{"formula": "ThMnNiGe2", "sg": "I-4m2, no. 119", "xc": "PBE", "density [g/cm³]": 9.18, "energy above competing phases [meV/atom]": 49, "cohesive energy [eV/atom]": 5.03, "states at Fermi level [per eV per atom]": 0.69}
{"formula": "RuWMo2", "sg": "Fm-3m, no. 225", "case": "fixed NbWMo2 cell", "xc": "r2SCAN", "density of states within about 0.2 eV of the Fermi level [states/eV per atom]": 1.226, "mean Fermi velocity [10⁵ m/s]": 3.720, "Drude plasma energy (mean over directions) [eV]": 7.010, "resistivity times mean free path, ρλ (mean over directions) [10⁻¹⁶ Ω m²]": 5.356}
{"formula": "ThHf2Sb", "sg": "Cmcm", "xc": "r2SCAN", "volume [Å³ per atom]": 25.9}
{"formula": "WMo3S8", "sg": "Imm2, no. 44", "xc": "MACE-MPA-0+D3(BJ) (machine-learned potential)", "shear modulus (Hill average) [GPa]": 42.74, "Young's modulus (Hill average) [GPa]": 107.5}
{"formula": "TlReO4", "sg": "I4_1/a, no. 88", "case": "element: O", "xc": "r2SCAN, with a core hole", "mean O 1s binding energy with a core hole [eV]": 528.97, "range of the O 1s binding energies over the sites [eV]": 0.00}
{"formula": "HfC", "sg": "P6_3mc, no. 186", "xc": "r2SCAN", "remark": "doubtful", "mean electronic relative permittivity": 12.15}
{"formula": "Zn2SeCl2", "sg": "P-4m2, no. 115", "xc": "r2SCAN+rVV10", "density-of-states mass of the electrons [mₑ]": 0.28, "electron mass in the lightest direction [mₑ]": 0.25, "electron mass in the heaviest direction [mₑ]": 0.37, "electrons' distance to the next band at their edge [eV]": 1.16, "density-of-states mass of the holes [mₑ]": 4.51, "hole mass in the lightest direction [mₑ]": 0.53}
{"formula": "AgCl2", "sg": "P2/c, no. 13", "xc": "HSE06", "energy of formation [eV per atom]": -0.37}
{"formula": "KPbIF4", "sg": "I4mm, no. 107", "xc": "HSE06", "calculated band gap [eV]": 2.80}
{"formula": "LiSiB", "sg": "F-43m, no. 216", "xc": "HSE06", "volume [Å³ per atom]": 11.0}
{"formula": "Cs2NaYH6", "sg": "Fm-3m, no. 225", "xc": "r2SCAN+rVV10", "density [g/cm³]": 3.31, "cohesive energy [eV/atom]": 2.51}
{"formula": "CoSb2O3Br2", "sg": "P-1, no. 2", "xc": "r2SCAN+U+rVV10", "calculated band gap [eV]": 2.91}